Calculated properties

Compound & Symmetry & Theory & Volume of the conventional unit cell (hexagonal axes) [Å³] & Number of atoms in the cell \\
\hline
PdNi$_{7}$ & R$\bar{3}$m, #166 & r2SCAN & 269.0 & 24 \\